DFT results

Task: estimate the r²SCAN result for triclinic W2MnMgO8 in P-1, no. 2 (periodic 2/2 multilayer) (remark: not the ground state).
Answer: calculated band gap 1.70 eV

Task: estimate the HSE06 result for CeYC2Br2 in Cm.
Answer: calculated band gap 0.00 eV